Q: What does PET-MAD-S 1.6 (machine-learned potential) give for ScAuPb (space group F-43m)?
A: The formation energy per atom is -0.64 eV per atom.

Q: What does LDA give for Cd5 Pb1 S3 Te3 (space group P1, #1) (remark: doubtful: it includes the strain energy of another functional's geometry)?
A: The ΔH_mix relative to PbCd₅S₆ (R3) and PbCd₅Te₆ (R3) is -9.204 meV/atom.

Q: What does r²SCAN give for Cr1 La1 Si2 (space group Cmcm, #63)?
A: The ħω_p is 2.17 eV, the RMS Fermi velocity is 3.08 ×10⁵ m/s, the resistivity–mean free path product (ρλ) is 35.2 ×10⁻¹⁶ Ω m², the lowest Drude plasma frequency is 1.49 eV, the ħω_p (max) is 2.82 eV and the resistivity × MFP along the best axis is 22.2 ×10⁻¹⁶ Ω m².

Q: What does PBEsol give for Ir7Hg (space group Fm-3m) (-1% biaxial strain in the (111) plane)?
A: The atomic volume is 14.5 Å³ per atom.